r2SCAN+U predicts that CsMn2F6 [Imma] has a ΔHf of -3.0 eV/atom.

r2SCAN gives cubic TaMnFeSi [F-43m, cubic] a ΔHf of -0.3 eV/atom.

HSE06 predicts that AgAlSnSe4 [I-4] has a ΔHf of -0.6 eV/atom.

r2SCAN predicts that Cd2RhF8 [C2/m] has a ΔHf of -2.1 eV/atom.

rev-vdW-DF2 predicts that monoclinic Cs2BaTiSe5 [P2_1, monoclinic] has a ΔHf of -1.4 eV/atom.

rVV10 gives monoclinic Sn5Ge3Te4 [Cm, monoclinic] a ΔHf of 0.0 eV/atom.

PBEsol+D3(BJ) predicts that orthorhombic ZnGaNS [Pmc2_1, orthorhombic] (remark: doubtful: it includes the strain energy of another functional's geometry) has a ΔHf of -0.5 eV/atom.

r2SCAN+rVV10 gives orthorhombic NiPtSiP2Se [Pca2_1, orthorhombic] a ΔHf of -0.6 eV/atom.

HSE06 predicts that tetragonal RbKCaH4 [I4mm, tetragonal] has a ΔHf of -0.4 eV/atom.

r2SCAN+U gives FeMoO4F [C2/c] a ΔHf of -2.0 eV/atom.

r2SCAN+rVV10 gives triclinic Cs4MnAs2S8 [P-1, triclinic] a ΔHf of -1.0 eV/atom.

MACE-MPA-0+D3(BJ) (machine-learned potential) predicts that monoclinic IrRh2P3I5Cl [Cm, monoclinic] has a ΔHf of -0.6 eV/atom.

r2SCAN predicts that monoclinic Ce4N2Te2S [C2/m, monoclinic] has a ΔHf of -2.0 eV/atom.

Experimentally, MgSe (Fm-3m) has a formation enthalpy of -1.41 eV/atom (NaCl type (B1), 298 K). AM05 predicts that B1 MgSe has a ΔHf of -1.3 eV/atom.

r2SCAN gives Pd [Fm-3m] a ΔHf of 0.0 eV/atom.

vdW-DF3-opt1 predicts that HfTi3C2As2 [P3m1] (remark: doubtful: it includes the strain energy of another functional's geometry) has a ΔHf of -1.0 eV/atom.